AgHgVO4 [No. 5]; DFT (r2SCAN); field gradient Vzz (Ag): -7.61 ×10²¹ V/m²; field gradient's asymmetry (Ag): 0.42; field gradient Vzz (V): 2.54 ×10²¹ V/m²; field gradient's asymmetry (V): 0.54; quadrupole coupling size (V): 3.19 MHz; highest NQR line (V): 0.663 MHz
Zr5FeSb3 [No. 193]; DFT (r2SCAN); electrons per atom (filled shells, Sb 5p): 3.6; band centre from the Fermi level (filled shells, Sb 5p): -3.73 eV
CdSnAsP [No. 160], 600 K; r2SCAN+rVV10 (remark: metallic, and in good metals electrons carry most of the heat; the lattice part leaves out scattering by electrons, so may be too high); lattice thermal conductivity (a): 4.7 W/(m K); lattice thermal conductivity (b): 4.7 W/(m K); lattice thermal conductivity (c): 2.9 W/(m K)
MoCrCo2 [No. 123]; DFT (r2SCAN); mean interband ε2 from 800 to 2500 nm: 42
Nb2O3 [No. 148]; HSE06 + spin-orbit coupling (remark: The electrons are so heavy that they may hop rather than move in bands, which the calculation assumes); undoped conductivity over relaxation time (300 K): 0.00048 ×10¹⁸ per Ω m s; undoped conductivity over relaxation time (600 K): 0.12 ×10¹⁸ per Ω m s; undoped conductivity over relaxation time (900 K): 0.83 ×10¹⁸ per Ω m s
MoxTa1−xB (x = 0.5) [No. 63], random solid solution; DFT (r2SCAN); mixing energy: 1.9 meV/atom; interaction parameter: 0.015 eV per shared site; density: 11.52 g/cm³; volume above Vegard's law: 0.0 %
BaPdV2O8 [No. 147]; DFT (r2SCAN); shear modulus: 33.4 GPa; Young's modulus: 80.0 GPa; Poisson ratio: 0.20; density: 4.62 g/cm³; hydrostatic bulk modulus: 43.4 GPa; universal anisotropy index: 0.60
CeSnOSe2 [No. 129]; r2SCAN+rVV10; sizes of spin moments (with spin-orbit coupling, Ce): 0.58 μB; net spin moment (with spin-orbit coupling): 0.58 μB per formula unit
(101)-oriented LaInO surface [No. 129]; DFT (r2SCAN); surface energy: 0.59 J/m2
Cs4TeSe [P4/mmm]; r2SCAN+rVV10; mean phonon frequency (Cs): 52 cm-1; mean phonon frequency (Te): 68 cm-1; mean phonon frequency (Se): 83 cm-1
C26H36CoN2O14 [No. 2]; hybrid DFT (HSE06); theoretical band gap: 4.51 eV
Ba2ScGaO5 [Imma]; DFT (r2SCAN); electron Frohlich coupling: 2.35; electron polaron binding: 149 meV; electron polaron mass: 0.94 m_e; hole Frohlich coupling: 3.88; hole polaron binding: 248 meV; mean longitudinal polar phonon: 61 meV
Mg2OSe [No. 59], Li(Mg) defect, at (0.25, 0.25, 0.17), Wyckoff 2a; hybrid DFT (HSE06); transition level above valence band (0/-1): 0.05 eV; transition level below conduction band (0/-1): 3.52 eV
LiY7Cu15TaO32 [P1]; r2SCAN+U (remark: the magnetic order is undecided); largest atomic moment: 0.64 μB; magnetisation: 0.16 T; lead of parallel spins over the best other order: 0.0 meV per magnetic atom
BaAgAu2Sn [I-4m2]; DFT (r2SCAN); mean Bader charge (Ba): 1.37 e; mean Bader charge (Ag): -0.06 e; mean Bader charge (Au): -0.82 e; mean Bader charge (Sn): 0.32 e
ZnGa2GeO6 [R3], on the lattice of ZnIn2GeO6; DFT (PBEsol); theoretical band gap: 1.30 eV